1. triclinic C12H14FeN2O2S2 (P-1): r²SCAN+rVV10 electron density of states mass 8.9 m_e, effective density of conduction states at 300 K 6.6e+20 per cm³, distance to the next conduction band 0.01 eV, hole mass 15 m_e, hole density of states mass 11 m_e, effective density of valence states at 300 K 8.6e+20 per cm³
2. rhombohedral Pb3CdSe4 (R-3m): r²SCAN+rVV10 electron density of states mass 0.73 m_e, effective density of conduction states at 300 K 1.6e+19 per cm³, distance to the next conduction band 0.97 eV, hole mass 0.28 m_e, hole density of states mass 0.27 m_e, effective density of valence states at 300 K 3.5e+18 per cm³
3. CdAl4As4S (R3m): r2SCAN electron density of states mass 0.87 m_e, effective density of conduction states at 300 K 2e+19 per cm³, distance to the next conduction band 0.45 eV, hole mass 0.83 m_e, hole density of states mass 1.7 m_e, effective density of valence states at 300 K 5.8e+19 per cm³
4. orthorhombic Ba2FeO4 (Pnma): r²SCAN+U electron density of states mass 6.6 m_e, effective density of conduction states at 300 K 4.2e+20 per cm³, distance to the next conduction band of its spin 0.00 eV, hole mass 32 m_e, hole density of states mass 19 m_e, effective density of valence states at 300 K 2.1e+21 per cm³
5. triclinic C8H8BrN3O2S (P-1): r²SCAN+rVV10 electron density of states mass 5.6 m_e, effective density of conduction states at 300 K 3.3e+20 per cm³, distance to the next conduction band 0.06 eV, hole mass 5.5 m_e, hole density of states mass 7.3 m_e, effective density of valence states at 300 K 4.9e+20 per cm³
6. orthorhombic BiInSe (Pnma): r²SCAN+rVV10 electron density of states mass 0.19 m_e, effective density of conduction states at 300 K 2.2e+18 per cm³, distance to the next conduction band 0.59 eV, hole mass 0.60 m_e, hole density of states mass 1.6 m_e, effective density of valence states at 300 K 5.1e+19 per cm³
7. Rb2Si2O5 (C2/c): r2SCAN electron density of states mass 0.48 m_e, effective density of conduction states at 300 K 8.3e+18 per cm³, distance to the next conduction band 0.58 eV, hole mass 8.4 m_e, hole density of states mass 8.6 m_e, effective density of valence states at 300 K 6.3e+20 per cm³
8. orthorhombic CsSrBr3 (Pnma): r²SCAN+rVV10 electron density of states mass 0.36 m_e, effective density of conduction states at 300 K 5.3e+18 per cm³, distance to the next conduction band 0.59 eV, hole mass 6.4 m_e, hole density of states mass 11 m_e, effective density of valence states at 300 K 9.4e+20 per cm³
9. monoclinic KNaScF5 (C2/c): r2SCAN electron density of states mass 1.1 m_e, effective density of conduction states at 300 K 3e+19 per cm³, distance to the next conduction band 0.10 eV, hole mass 18 m_e, hole density of states mass 23 m_e, effective density of valence states at 300 K 2.7e+21 per cm³
10. orthorhombic K2LiCuH4 (Fddd): r2SCAN electron density of states mass 0.81 m_e, effective density of conduction states at 300 K 1.8e+19 per cm³, distance to the next conduction band 0.95 eV, hole mass 2.9 m_e, hole density of states mass 4.9 m_e, effective density of valence states at 300 K 2.7e+20 per cm³
11. triclinic C30H28Co2N6O10 (P-1): r²SCAN+rVV10 electron density of states mass 18 m_e, effective density of conduction states at 300 K 2e+21 per cm³, distance to the next conduction band of its spin 0.39 eV, hole density of states mass 19 m_e, effective density of valence states at 300 K 2.1e+21 per cm³, distance to the next valence band of its spin 0.05 eV
12. orthorhombic CsCeMnO3 (Cmcm): r²SCAN+U electron density of states mass 0.44 m_e, effective density of conduction states at 300 K 7.2e+18 per cm³, distance to the next conduction band of its spin 0.32 eV, hole density of states mass 31 m_e, effective density of valence states at 300 K 4.3e+21 per cm³, distance to the next valence band of its spin 0.00 eV
13. KVCl4 (I41/amd): r²SCAN+U+rVV10 electron density of states mass 5.9 m_e, effective density of conduction states at 300 K 3.6e+20 per cm³, distance to the next conduction band of its spin 0.00 eV, distance to the conduction bottom of the other spin 0.93 eV, hole mass 11 m_e, hole density of states mass 7.6 m_e
14. monoclinic SrLaMnFeO6 (Cm): r²SCAN+U electron density of states mass 1.0 m_e, effective density of conduction states at 300 K 2.5e+19 per cm³, distance to the next conduction band of its spin 1.47 eV, distance to the conduction bottom of the other spin 0.17 eV, hole mass 0.76 m_e, hole density of states mass 1.7 m_e
15. monoclinic ordered GeTe0.75Se0.25 (P2/c): r²SCAN+rVV10 electron density of states mass 0.51 m_e, effective density of conduction states at 300 K 9.2e+18 per cm³, distance to the next conduction band 0.00 eV, hole mass 0.083 m_e, hole density of states mass 0.16 m_e, effective density of valence states at 300 K 1.6e+18 per cm³
16. orthorhombic MnF5 (Pnma): r²SCAN+U+rVV10 electron density of states mass 4.4 m_e, effective density of conduction states at 300 K 2.3e+20 per cm³, distance to the next conduction band of its spin 0.00 eV, distance to the conduction bottom of the other spin 2.14 eV, hole mass 4.0 m_e, hole density of states mass 3.6 m_e